Simulation summary

| Crystal | Space group | Functional | Formation energy [eV per atom] |
|---|---|---|---|
| RbMnCrSe2 | I-4m2, #119 | HSE06 | -1.06 |